Simulation summary

r²SCAN+U and HSE06 run on Ca3CoSe4O12 (I4_1/a) finished: low-frequency dielectric constant = 7.7
r2SCAN meta-GGA run on copper tantalum vanadium sulfide (Cu6TaVS8) (P-4m2) finished: low-frequency dielectric constant = 6.6
r²SCAN+U and HSE06 run on strontium nickel oxide (SrNi2O4) (P2_1/m) finished: low-frequency dielectric constant = 10.7
r2SCAN meta-GGA run on calcium magnesium selenide (CaMg5Se6) (C2/m), (100) biaxial strain, ε = -0.5% finished: low-frequency dielectric constant = 17.0
r2SCAN meta-GGA run on Nd2OSeF2 (P6_3/m) finished: low-frequency dielectric constant = 13.2
DFT-LDA run on cubic CaSiO3 perovskite (Pm-3m), +4.5% biaxial strain in the (110) plane finished: low-frequency dielectric constant = 40.0; vs experiment: unstrained CaSiO3 (wollastonite, P-1): static permittivity = 6.57 (60 Hz, 250 mesh powder in liquid, powder in dielectric liquid)
r²SCAN+rVV10 and HSE06 run on potassium cobalt selenide (K6CoSe4) (P6_3mc) finished: low-frequency dielectric constant = 6.5
r2SCAN meta-GGA run on yttrium gold sulfide (YAuS2) (C2/m) finished: low-frequency dielectric constant = 9.7
r2SCAN meta-GGA run on Li2B3O4F3 (P2_12_12_1) finished: low-frequency dielectric constant = 4.1
r2SCAN meta-GGA run on Ba2GeSiN4 (I-4) finished: low-frequency dielectric constant = 19.4